According to LDA, Ge(111) with mixed F/N/OH termination (1/3 ML each) under +1% strain (remark: counted from the hydrogen-terminated face) has an induced surface stress Δσs of 2.99 N/m. At the PBEsol level, CH3/I-functionalized Si(111) (CH3:I = 2:1, ε = −1.5%) (remark: counted from the hydrogen-terminated face) shows an induced surface stress Δσs of -0.628 N/m. According to PBEsol, the 1:1:1 As/OH/Sb-terminated Si(111) surface (ε = +1.4%) (remark: counted from the hydrogen-terminated face) has an induced surface stress Δσs of 0.296 N/m.